DFT results

crystal  symmetry  functional  remark  result
trigonal Cu2FeAlO4  P-3m1, trigonal  r2SCAN+U  -  unit-cell volume (8 atoms) 85.28 Å³; volume per atom 10.66 Å³
orthorhombic Ba2SnTiO6  Pmm2, orthorhombic  SevenNet-l3i5 (machine-learned potential)  -  unit cell volume (10 atoms) 140.4 Å³; volume per atom 14.04 Å³
triclinic K2TaNb5O16  P1, triclinic  GGA-PBEsol  doubtful: the cell isn't fully relaxed  unit-cell volume 313.4 Å³; number of formula units Z 1
Ta2MoC3  P-3m1  r2SCAN meta-GGA  -  volume of the unit cell 65.42 Å³; number of atoms in the cell 6
Zr3Cu  P4/mmm  r2SCAN-L  -  unit cell volume 81.32 Å³; number of atoms in the cell 4
cubic WAu  Pm-3m, cubic  LAK  -  volume of the unit cell 33.98 Å³; number of formula units Z 1
InAs  -  optB86b-vdW  -  volume of the conventional unit cell (Z = 4) 230.4 Å³
La2MgPtSe5  P21/c  r2SCAN+rVV10  -  cell volume V (36 atoms) 875.9 Å³; volume per atom 24.33 Å³
Ga4P4Se3S13  P1  r2SCAN+rVV10  -  unit cell volume 546.7 Å³; number of atoms in the cell 24
monoclinic TaTi3C2  Pm, monoclinic  N12  -  unit cell volume 77.42 Å³; number of atoms in the cell 6
tetragonal FeIn(AsO4)2  I-4m2, tetragonal  r2SCAN+U  -  unit cell volume 274.6 Å³; number of atoms in the cell 24
rhombohedral TaRuCu3Pt  R3m, rhombohedral  MACE-MPA-0 (machine-learned potential)  -  unit cell volume (hexagonal axes) 245.7 Å³; number of formula units Z 3